{"formula": "CaCl2-type PtO2", "xc": "perturbation theory for the Raman spectrum (r²SCAN, on rev-vdW-DF2's modes)", "differential Raman cross-section per unit volume of the most intense peak above 50 cm⁻¹ [10⁻⁹ per cm and steradian]": 14295.2, "Raman efficiency summed over all non-longitudinal modes above 50 cm⁻¹ [10⁻⁹ per cm and steradian]": 22433.8, "area of the strongest Raman peak normalized to the total area above 50 cm⁻¹ (LO phonons omitted) [%]": 64}